{"compound": "rubidium silver iridium bromide Rb2AgIrBr6", "space_group": "Fm-3m", "method": "HSE06 under pressure (with r2SCAN's cells and pressures)", "HSE06 gap's slope with the logarithm of the volume [eV]": -0.06, "least direct HSE06 gap's slope with the logarithm of the volume [eV]": -0.06}